Calculated properties

| Compound | Space group | System | Method | Result |
|---|---|---|---|---|
| NiVSe2 | P21/c | - | r2SCAN+rVV10 | nearest-neighbour Ni–Se distance 2.30 Å; nearest-neighbour V–Se distance 2.47 Å |
| Hf2W3Al | P63/mmc | (10-12) surface | r²SCAN | workfunction 4.00 eV |